Computed values

r²SCAN run on Fr2BiNpO6 (Fm-3m) finished: crystal density = 9.19 g cm⁻³, energy relative to competing phases = 101 meV per atom
r²SCAN run on SnRhTh (P-62m, No. 189) finished: crystal density = 11.11 g cm⁻³, energy relative to competing phases = -112 meV per atom, E_coh = 5.83 eV/atom, total density of states (TDOS) at E_F = 0.22 per eV per atom
r²SCAN run on Ru3ULa3 (R3c, No. 161) finished: crystal density = 8.66 g cm⁻³, energy relative to competing phases = 101 meV per atom, E_coh = 5.47 eV/atom, total density of states (TDOS) at E_F = 0.63 per eV per atom
r²SCAN run on BaSi5PN9 (Cm, No. 8) finished: crystal density = 3.84 g cm⁻³, energy relative to competing phases = 28 meV per atom, E_coh = 5.73 eV/atom
rev-vdW-DF2 run on Ti2N2ICl (Pmm2, No. 25) finished: crystal density = 4.23 g cm⁻³
r²SCAN run on RhSrH3 (Pm-3m, No. 221) finished: crystal density = 6.05 g cm⁻³, energy relative to competing phases = 11 meV per atom, E_coh = 3.46 eV/atom, total density of states (TDOS) at E_F = 0.18 per eV per atom
r²SCAN run on Ru3ReNb2Ge2 (Pn-3m, No. 224) finished: crystal density = 11.53 g cm⁻³, E_coh = 6.17 eV/atom, total density of states (TDOS) at E_F = 0.68 per eV per atom
r²SCAN run on Mo5Ge3 (I4/mcm, No. 140) finished: crystal density = 9.64 g cm⁻³, energy relative to competing phases = 47 meV per atom, E_coh = 5.08 eV/atom, total density of states (TDOS) at E_F = 0.53 per eV per atom
r²SCAN run on Ca2BN2 (C2/m, No. 12) finished: crystal density = 2.69 g cm⁻³, energy relative to competing phases = 37 meV per atom, E_coh = 5.18 eV/atom
r²SCAN run on GaZnMg2 (Fm-3m, No. 225) finished: crystal density = 4.25 g cm⁻³, energy relative to competing phases = 65 meV per atom, E_coh = 2.03 eV/atom, total density of states (TDOS) at E_F = 0.27 per eV per atom
r²SCAN run on SnAgCu2 (P-6m2, No. 187) finished: crystal density = 8.282 g cm⁻³, average nearest-neighbor distance ⟨d_NN⟩ = 2.540 Å, cell length a = 4.112 Å, cell parameter along the c axis = 4.842 Å, mean bond length between the Cu site and its 8 nearest neighbours = 2.604 Å
r²SCAN run on SiHTe (R-3, No. 148) finished: crystal density = 2.77 g cm⁻³, E_coh = 3.13 eV/atom
r2SCAN+rVV10 run on Ag2Ba3C6S4 (R32, No. 155) finished: crystal density = 4.64 g cm⁻³, E_coh = 5.72 eV/atom
r²SCAN run on LaPd2Bi2 (P4/nmm) finished: crystal density = 10.26 g cm⁻³, energy relative to competing phases = 73 meV per atom, E_coh = 4.05 eV/atom, total density of states (TDOS) at E_F = 0.44 per eV per atom
PBE run on InNi4Tm (F-43m, No. 216) finished: crystal density = 9.96 g cm⁻³, energy relative to competing phases = -46 meV per atom, total density of states (TDOS) at E_F = 0.81 per eV per atom
r²SCAN run on Ti2LaBa2O7 (I4/mmm, No. 139) finished: crystal density = 6.17 g cm⁻³, energy relative to competing phases = 11 meV per atom, E_coh = 6.49 eV/atom, total density of states (TDOS) at E_F = 0.28 per eV per atom
PBEsol run on CdPd2LuSb2 (P-4m2, No. 115) finished: crystal density = 9.39 g cm⁻³, total density of states (TDOS) at E_F = 0.34 per eV per atom
r2SCAN+rVV10 run on CdKSb (P6_3/mmc, No. 194) finished: crystal density = 4.52 g cm⁻³, energy relative to competing phases = 29 meV per atom, E_coh = 2.17 eV/atom
r2SCAN+rVV10 run on TiHf2S6 (P-31m, No. 162) finished: crystal density = 5.16 g cm⁻³, energy relative to competing phases = 14 meV per atom, E_coh = 5.78 eV/atom
PBE run on calcium imide (CaNH) (Pnma, No. 62) finished: crystal density = 2.53 g cm⁻³, E_coh = 3.92 eV/atom
PBEsol run on Ga3Pd5Mg2 (R-3m, No. 166) finished: crystal density = 8.95 g cm⁻³, total density of states (TDOS) at E_F = 0.39 per eV per atom
PBEsol run on B2 AuMg (Pm-3m, No. 221) finished: crystal density = 10.62 g cm⁻³, average nearest-neighbor distance ⟨d_NN⟩ = 2.822 Å, cell length a = 3.259 Å, mean bond length between the Au site and its 8 nearest neighbours = 2.822 Å; vs measured: a = 3.266 Å (CsCl type (B2))
r2SCAN+rVV10 run on cesium hexachlororuthenate (Cs2RuCl6) (Fm-3m, No. 225) finished: crystal density = 3.72 g cm⁻³, energy relative to competing phases = -99 meV per atom, E_coh = 3.41 eV/atom
r2SCAN+U run on Cs3Co4O8 (P1) finished: crystal density = 4.54 g cm⁻³, energy relative to competing phases = 55 meV per atom
r²SCAN run on SrTlCs2Br5 (Cmc2_1, No. 36) finished: crystal density = 4.16 g cm⁻³, energy relative to competing phases = 27 meV per atom, E_coh = 3.24 eV/atom
r2SCAN+rVV10 run on LaCI (C2/m, No. 12) finished: crystal density = 5.42 g cm⁻³, E_coh = 5.57 eV/atom, total density of states (TDOS) at E_F = 0.32 per eV per atom
r2SCAN+rVV10 run on indium selenide bromide (InSeBr) (R3m, No. 160) finished: crystal density = 5.34 g cm⁻³, energy relative to competing phases = 20 meV per atom, E_coh = 3.10 eV/atom; vs measured: InSeBr (CdCl2 type, R-3m): density = 5.11 g/cm³ (experimental density, not X-ray)
r2SCAN+U run on cobalt metavanadate (CoV2O6) (C2/c, No. 15) finished: crystal density = 3.56 g cm⁻³, energy relative to competing phases = -19 meV per atom
r2SCAN+U run on NiKAsO4 (R-3, No. 148) finished: crystal density = 3.81 g cm⁻³
r²SCAN run on AgMgGaTe3 (Cm) finished: crystal density = 5.08 g cm⁻³, energy relative to competing phases = 29 meV per atom, E_coh = 2.92 eV/atom
r2SCAN+rVV10 run on VLi2O3Cl (C2/m, No. 12) finished: crystal density = 2.59 g cm⁻³, E_coh = 4.97 eV/atom
r2SCAN+rVV10 run on Be2HgTl2F8 (P-3, No. 147), nonmagnetic calculation finished: crystal density = 6.04 g cm⁻³, E_coh = 4.15 eV/atom